monoclinic NaCaBeF5 in C2/c
functional: DFT-r2SCAN
Vzz at the Na nucleus: -1.89 ×10²¹ V/m²
EFG asymmetry parameter η at the Na site: 0.93
absolute value of the nuclear quadrupole coupling constant of sodium: 4.75 MHz
highest Na NQR frequency: 2.70 MHz
Vzz at the Ca nucleus: -3.91 ×10²¹ V/m²
EFG asymmetry parameter η at the Ca site: 0.31

hexagonal Ti2Ni12P7 in P-6
functional: DFT-r2SCAN
E_f: -0.70 eV/atom

Ga7AlO12 in P-1, Cr on Ga's site, site 2i at 0.09 0.09 0.7, in the growth that favours it most
functional: r2SCAN with HSE06 band edges
defect formation enthalpy with the Fermi energy at midgap: 0.75 eV

triclinic ZnS2O7 in P-1
functional: DFT-r2SCAN
max. polar LO freq.: 1361 cm-1